When Sr2MnReO6 (Fm-3m) (at 8 GPa) is calculated with AM05 (remark: doubtful), the net magnetic moment is 0.13 μB/atom. Measurements on Sr2MnReO6 (double perovskite, P21/c) at ambient pressure find a saturation moment per atom of 0.28 μB (4.2 K, at 5 T). When Li3Pd5 (Cmmm) is calculated with r2SCAN meta-GGA, the volume is 14.0 Å³/atom. We ran r2SCAN meta-GGA on Ni4Pd (Immm) and found that its magnetisation is 0.69 T and its spin polarisation at Fermi level is -77 %. When ordered TiI2.5Br0.5 (No. 38) is calculated with r²SCAN+U+rVV10, the volume is 36.0 Å³/atom. We ran r2SCAN meta-GGA on ordered SrSn0.25Si0.75 (No. 25) and found that its states at Fermi level with spin-orbit coupling is 0.32 per eV per atom. When η-carbide Ti3NiAl2C is calculated with r2SCAN meta-GGA, the nearest neighbours (Ti–C) is 2.15 Å and the nearest neighbours (Ni–Al) is 2.46 Å. When zinc blende InN (under biaxial strain of -0.8% in the (001) plane) is calculated with r2SCAN meta-GGA, the lowest optical phonon at the zone centre (negative if imaginary) is 458.6 cm⁻¹. When ScPd4CuGa2 intermetallic (No. 123) is calculated with r2SCAN meta-GGA, the mean interband ε2 from 800 to 2500 nm is 20.